Calculated properties

TiPd4 in I4/m by PBEsol → volume per atom 14.6 Å3/atom
orthorhombic intermetallic TaVNi6 in No. 65 by PET-OMAD-S (machine-learned potential) → lowest optical phonon frequency at Γ (imaginary shown as negative) 121.1 cm^-1
gamma-germanium nitride, under uniaxial strain of +1% in the [001] direction by evGW0@PBEsol → computed smallest valence-to-conduction band gap at the same k-point 3.236 eV
rhombohedral La2MgRuO6 (lanthanum magnesium ruthenium oxide) in No. 148 by r2SCAN → B/G ratio 2.25, longitudinal speed of sound 6.26 km s⁻¹, transverse elastic wave velocity vt 3.30 km s⁻¹, average acoustic velocity 3.69 km s⁻¹, characteristic Debye temperature Θ 477 K, minimum lattice thermal conductivity 1.3 W/(m·K)
orthorhombic Sr3SnSe4 (strontium tin selenide) in No. 25 by r2SCAN+rVV10 shifted to the HSE06 gap → refractive index in the long-wavelength limit 2.75, electronic dielectric constant 7.59, optical constant n at 589 nm 3.05, long-wavelength birefringence 0.372, 589 nm birefringence 0.467, absorption threshold for vertical transitions at α = 1 μm⁻¹ 1.11 eV
ScCa2TaO6 in Fm-3m by MACE-MPA-0 (machine-learned potential) → heat of formation -3.24 eV/atom
orthorhombic Mn5Ga3Ge2 (manganese gallium germanide) in No. 63 by r2SCAN → heat of formation -0.12 eV/atom
orthorhombic Ba2Y3Si2O8F5 in No. 32, electron carriers by HSE06 with spin–orbit coupling → (S²σ/τ)_max at T = 300 K 3.0 ×10¹⁰ W/(m K² s), (S²σ/τ)_max at T = 600 K 8.1 ×10¹⁰ W/(m K² s), (S²σ/τ)_max at T = 900 K 13 ×10¹⁰ W/(m K² s)
TlAgPb2Cl6 in R3 by HSE06 → computed smallest direct band-gap energy Eg,dir 4.22 eV, computed band-gap energy (incl. SOC) 3.16 eV, computed minimum direct band gap with spin-orbit coupling 3.21 eV
cubic Tl2UPuO6 (thallium uranium plutonium oxide) in No. 225 by r2SCAN → volume per atom 16.2 Å3/atom
orthorhombic CuGeIrS4 in No. 74 by r2SCAN → shear modulus 60.9 GPa, elastic modulus 154 GPa, lateral contraction ratio ν 0.26, density 6.23 g/cc, incompressibility K 108 GPa, universal anisotropy index A^U 0.22
hexagonal intermetallic La5CrPb3 in No. 189 by r2SCAN → mean La Bader volume 27.2 Å3, mean Cr Bader volume 27.5 Å3, mean Pb Bader volume 43.1 Å3
triclinic C17H15ClCuN2O2 in No. 2 by r2SCAN+rVV10 → E above hull 193 meV/atom, atomisation energy per atom 5.08 eV/atom, density 1.71 g/cc
cubic Laves phase YCo2 in Fd-3m, (100) surface, ending in half a plane of Y over 2 Co by r2SCAN → work function Φ 3.09 eV
beta-indium monoselenide in No. 194, H_i defect, in the growth environment that most promotes this defect by r2SCAN+rVV10 with HSE06 band edges → E_form (EF at midgap) 1.70 eV
cubic intermetallic Ta2Ru4ZnSn(111) surface in No. 227 by r2SCAN → E_surf 2.78 J/m2
trigonal intermetallic Rh3In2Sn in No. 164 by r2SCAN → N_4d(EF) of Rh in states/(eV·Rh atom) 0.91, N_5s(EF) of In in states/(eV·In atom) 0.072, N_5p(EF) of In in states/(eV·In atom) 0.26, N_5s(EF) of Sn in states/(eV·Sn atom) 0.11, N_5p(EF) of Sn in states/(eV·Sn atom) 0.31
P6/mmm YGa2(10-11) on Cmcm ScGe(010) by r2SCAN+rVV10 → work of separation W_sep 1.69 J/m2, shortest distance across the interface 2.69 Å, CPD 1.28 eV
tetragonal MgCd3Te4 (magnesium cadmium telluride) in No. 121, H_i defect by DD-RSH-CAM → transition level (+/−) above Ev 1.49 eV, transition level (+/−) below Ec 0.99 eV
HoCuIn in P-62m by r2SCAN → color coordinate L* 78, colour parameter a* -1, colour coordinate b* 4, metric chroma C*ab 4
antiperovskite Sr3SnO in Pm-3m by PBEsol+D3 → volume per atom 25.9 Å3/atom
BaNiF6(11-20) on a MoSe2(0001) substrate by r2SCAN+rVV10 → work of separation W_sep 0.368 J/m2, shortest distance across the interface 2.84 Å, interface dipole Δ 1.87 eV
monoclinic RbHSO4 (rubidium hydrogen sulfate) in No. 7, V_H defect, on the 2a site, fractional coordinates 0.0, 0.43, 0.3 by HSE06 (remark: further charges may be stable) → acceptor level (0/−) above Ev 1.73 eV, acceptor level (0/−) below Ec 5.64 eV
triclinic SrGe2O5(110) surface in No. 2, top layer 2 O, then O, from the bulk band edges by r2SCAN → surface ionization potential 6.92 eV